We ran HSE06 on Cu3Ir4Ge2 (P-3m1) and found that its density of states within about 0.2 eV of the Fermi level is 0.370 states/eV per atom.
When La₆GeSb₂ (Amm2, #38) is calculated with LDA (VWN), the density of states within about 0.2 eV of the Fermi level is 1.158 states/eV per atom.
When Sb₃Se₂ (R3̄m, #166) (biaxially strained by -3.6% in the (0001) plane) is calculated with PBEsol, the density of states within about 0.2 eV of the Fermi level is 0.499 states/eV per atom and the mean in-plane stress, positive in tension is -2.199 GPa.
We ran OFR2 on Co₃Ga (Pm3̄m, #221) (under biaxial strain of +2% in the (001) plane, other dimensions fixed) and found that its density of states within about 0.2 eV of the Fermi level is 0.882 states/eV per atom, its mean Fermi velocity is 2.250 10⁵ m/s, its spin polarisation near the Fermi level is -77.78 %, its largest spin moment on one atom is 1.461 μB, its energy relative to the unstrained cell is 8.320 meV/atom and its mean in-plane stress, positive in tension is 7.436 GPa.
When YAg₂Ga₂ (I4/mmm, #139) is calculated with r2SCAN, the density of states within about 0.2 eV of the Fermi level is 0.475 states/eV per atom, the shear modulus (Hill average) is 30.63 GPa, the Young's modulus (Hill average) is 82.67 GPa, the elastic constant C11 is 121.0 GPa, the elastic constant C12 is 66.92 GPa and the elastic constant C13 is 80.70 GPa.
When Ti2Ta2C3 (C2/m) (on the lattice of Cr2Ta2C3) is calculated with r2SCAN-L, the density of states within about 0.2 eV of the Fermi level is 0.204 states/eV per atom.
We ran r2SCAN+rVV10 on Ni5AlSe2 (I4/mmm) (+2.25% biaxial strain in the (001) plane, other dimensions held) and found that its density of states within about 0.2 eV of the Fermi level is 0.557 states/eV per atom, its energy relative to the unstrained cell is 7.257 meV/atom and its mean in-plane stress, positive in tension is 3.599 GPa.
When Nb3Cu5 (P4/mmm) is calculated with GAM, the density of states within about 0.2 eV of the Fermi level is 0.826 states/eV per atom.
When a 2D form of HfZrTaS₆ (both in-plane lattice constants changed by -1.2%) is calculated with PBEsol, the density of states within about 0.2 eV of the Fermi level is 0.287 states/eV per atom, the energy relative to the unstrained cell is 3.641 meV/atom and the mean in-plane stress, positive in tension is -1.344 N/m.
We ran r2SCAN on Ti₅Li₃ (P4/mmm, #123) and found that its density of states within about 0.2 eV of the Fermi level is 0.816 states/eV per atom, its shear modulus (Hill average) is 11.86 GPa, its Young's modulus (Hill average) is 32.83 GPa, its elastic constant C11 is 102.0 GPa, its elastic constant C12 is 29.44 GPa and its elastic constant C13 is 26.53 GPa.
When Ag2AuAl (P4/mmm) is calculated with MS1, the density of states within about 0.2 eV of the Fermi level is 0.258 states/eV per atom and the mean Fermi velocity is 9.945 10⁵ m/s.
We ran HSE06+D3(BJ) on elemental phosphorus (P) (P2/m, #10) (+1% [010] uniaxial strain) and found that its density of states within about 0.2 eV of the Fermi level is 0.005 states/eV per atom, its energy relative to the unstrained cell is 0.964 meV/atom and its uniaxial stress, positive in tension is 1.696 GPa.